DFT results

Al2GeTe4 in I-4 was studied in r2SCAN+rVV10 (remark: without LO-TO splitting), where its top zone-centre optical mode equals 316 cm⁻¹. Within r2SCAN, monoclinic CuBSeS in #9 is found to have a stiffness coefficient c46 of -1.6 GPa.